Compound  Space group  Method  Result
Cs₂AuGaCl₆  Fm3̄m  DFT (PBEsol)  volume of the unit cell (40 atoms) 1042 Å³
CuAu-I ordered In₀.₅Ga₀.₅As  P4̄m2  PET-OMat-S (machine-learned potential)  volume of the conventional unit cell 106.8 Å³; number of atoms in the cell 4
UO  Fm3̄m  PBE+D3  unit-cell volume 112.2 Å³; number of formula units Z 4
CsTlCaBrI3  Imm2  TPSS  cell volume V (14 atoms) 657.6 Å³; volume per atom 46.97 Å³